- Pt₆STe₅ [Cm]: PBEsol unit cell volume (24 atoms) 519.7 Å³
- AlGa₃InP₅ [Imm2]: r2SCAN unit cell volume 427.0 Å³, number of formula units Z 2, volume per atom 21.35 Å³
- In₂SbBi [P4mm]: PBE+D3(BJ) unit cell volume 113.5 Å³, number of formula units Z 1
- SnSbSF₃ [Pm]: r2SCAN unit cell volume (6 atoms) 130.4 Å³
- VOHF [R3m]: r2SCAN+rVV10 unit cell volume (hexagonal axes, 12 atoms) 125.8 Å³
- Au₃Y [Pmmn]: PET-OMAD-S (machine-learned potential) unit cell volume (8 atoms) 152.5 Å³, volume per atom 19.06 Å³
- LaTlNa₂F₈ [Pmmm]: r2SCAN unit cell volume (Z = 1) 167.4 Å³
- Sn₄ZnMgCd₂O₁₂ [R3]: PBE+D3(BJ) unit cell volume (hexagonal axes, 60 atoms) 754.4 Å³
- anatase-type zirconia: rigid-ion Morse (force field) unit cell volume (12 atoms) 171.0 Å³, volume per atom 14.25 Å³
- NiMgTeO₆ [P-31c]: r2SCAN+U unit cell volume 189.5 Å³, number of formula units Z 2
- PdIr₂Y₃ [P4/mmm]: PBEsol unit cell volume 119.0 Å³, number of formula units Z 1, volume per atom 19.84 Å³
- Cu₄Ti₃Ge₂ [P-62m]: PBEsol unit cell volume 123.8 Å³, number of atoms in the cell 9
- AlAuV₄C₂ [P-6m2]: r2SCAN unit cell volume 96.88 Å³, number of formula units Z 1, volume per atom 12.11 Å³
- ZnSnSe2 [Pmn21]: r2SCAN+rVV10 unit cell volume (80 atoms) 2022 Å³
- Ni₄PdCo₂ [R-3m]: EAM (force field) unit cell volume (hexagonal axes, Z = 3) 245.0 Å³
- Zn2PN3 [Cmc21]: r2SCAN unit cell volume (Z = 4) 250.6 Å³